Calculated properties

When cubic PtPdLaCa (space group F$\bar{4}$3m) is calculated with DFT (r2SCAN), the volume is 22.9 Å³ per atom. When rhombohedral VBi$_{6}$O$_{12}$ (space group R$\bar{3}$) is calculated with DFT (r2SCAN), the bulk modulus is 86 GPa. We ran DFT (r2SCAN) on cubic InMgLaSr (space group F$\bar{4}$3m) and found that its shear modulus is 21.0 GPa, its Young's modulus is 52.6 GPa, its Poisson ratio is 0.25, its density is 4.66 g/cm³, its hydrostatic bulk modulus is 35.0 GPa and its universal anisotropy index is 1.5. We ran DFT (r2SCAN) on hexagonal InNb$_{3}$B$_{2}$ (space group P6$_{3}$/mmc) and found that its plasma frequency is 2.64 eV, its rms Fermi velocity is 3.24 ×10⁵ m/s, its resistivity times mean free path is 27.4 ×10⁻¹⁶ Ω m², its lowest plasma frequency is 2.23 eV, its highest plasma frequency is 2.82 eV and its resistivity times mean free path along best axis is 23.9 ×10⁻¹⁶ Ω m². When $\mathrm{Ag_{Zr}}$ in monoclinic ZrO$_{2}$ (space group P2$_{1}$/c) (in the growth that favours it most) is calculated with r2SCAN with HSE06 band edges, the formation energy with Fermi level at valence band top (charge -1) is 5.34 eV, the formation energy with Fermi level at valence band top (charge -2) is 7.60 eV and the formation energy with Fermi level at valence band top (charge -3) is 10.54 eV. We ran hybrid DFT (HSE06) on orthorhombic CdBeSe$_{2}$ (space group Pmn2$_{1}$) and found that its lattice constant a is 3.920 Å, its lattice constant b is 8.083 Å, its lattice constant c is 5.615 Å, its density is 5.216 g/cm³ and its mean distance to the nearest neighbour is 2.324 Å. When holes in CaScO(BO3) (space group Pnma) is calculated with HSE06 + SOC, the highest power factor over relaxation time (300 K) is 6.7 ×10¹⁰ W/(m K² s), the highest power factor over relaxation time (600 K) is 11 ×10¹⁰ W/(m K² s) and the highest power factor over relaxation time (900 K) is 14 ×10¹⁰ W/(m K² s). We ran hybrid DFT (HSE06) on orthorhombic AuLaBaTeSe$_{2}$ (space group Cmcm) and found that its calculated band gap is 1.76 eV.